{"compound": "Pb5HgSe3Te3", "space_group": "P3m1", "method": "r2SCAN", "conventional cell volume [Å³]": 371.8, "number of formula units Z": 1}
{"compound": "Mg3Ga2O6", "space_group": "R3m", "method": "PBEsol", "conventional cell volume (hexagonal axes) [Å³]": 367.1, "number of formula units Z": 3, "volume per atom [Å³]": 11.12}
{"compound": "molybdenum gallium silicide MoGa2Si", "space_group": "I-4", "method": "r2SCAN", "conventional cell volume (Z = 40) [Å³]": 2770}
{"compound": "SnGe3Se4", "space_group": "Pm-3m", "method": "LDA", "conventional cell volume [Å³]": 178.4, "number of atoms in the cell": 8, "volume per atom [Å³]": 22.30}
{"compound": "Ca2(CN2)Te", "space_group": "C2/m", "method": "r2SCAN", "conventional cell volume [Å³]": 246.2, "number of atoms in the cell": 12, "volume per atom [Å³]": 20.52}
{"compound": "1T-PdTe2", "method": "OFR2", "conventional cell volume [Å³]": 72.63, "number of formula units Z": 1}
{"compound": "Sc4PI5", "space_group": "C2/m", "method": "r2SCAN+rVV10", "conventional cell volume [Å³]": 573.0, "number of formula units Z": 2}
{"compound": "indium aluminum phosphide InAlP2", "space_group": "I-42d", "method": "PBEsol", "conventional cell volume [Å³]": 363.2, "number of atoms in the cell": 16}
{"compound": "Si2CSn", "space_group": "Fmm2", "method": "r2SCAN", "conventional cell volume (Z = 4) [Å³]": 298.5}
{"compound": "TaNb2CN2", "space_group": "Cm", "method": "PET-OMat-S (machine-learned potential)", "conventional cell volume [Å³]": 134.9, "number of formula units Z": 2}
{"compound": "titanium tin oxide Ti3SnO8", "space_group": "Immm", "method": "r2SCAN+rVV10", "conventional cell volume (24 atoms) [Å³]": 258.5}
{"compound": "BaGe2Sb2", "space_group": "P42mc", "method": "r2SCAN", "conventional cell volume (Z = 4) [Å³]": 634.2}